Computed values

* Ca3Ge0.762Pb0.238O in Pm-3m, random alloy: HSE06 theoretical gap bowing 0.01 eV
* PbS0.371Te0.629 in Fm-3m, randomly mixed alloy: HSE06 theoretical gap bowing -0.14 eV